Calculated properties

Q: What does AMSET without the carriers' screening of phonons (r2SCAN's bands fitted to HSE06's, with spin-orbit coupling) give for Mg4Te3Se (P-4m2)?
A: The relative contribution of polar optical phonons to hole scattering in the pure crystal at 600 K is 90 %, the p-type power factor anisotropy at 600 K (AMSET, best-axis peak over worst-axis value at the same doping) is 6.2, the AMSET best-axis power factor S²σ at optimal hole doping at 600 K is 9.1 μW/(cm K²), the AMSET-predicted p-type electrical conductivity at a carrier density of 10¹⁹ cm⁻³ and T = 600 K is 7 S/cm and the AMSET carrier mobility at a p-type doping level of 10¹⁹ cm⁻³ and T = 600 K is 5 cm²/(V s).